Computed values

formula	symmetry	method	result
monoclinic La$_{3}$Pd$_{7}$Sb$_{4}$ (lanthanum palladium antimonide)	C2/m	r²SCAN	mean net atomic charge of La from Bader analysis 1.59 e; mean net atomic charge of Pd from Bader analysis -0.55 e; mean net atomic charge of Sb from Bader analysis -0.24 e
trigonal Ba$_{2}$CaSe$_{3}$ (barium calcium selenide)	P$\bar{3}$m1	r2SCAN+rVV10	mean net atomic charge of Ba from Bader analysis 1.42 e; mean net atomic charge of Ca from Bader analysis 1.52 e; mean net atomic charge of Se from Bader analysis -1.46 e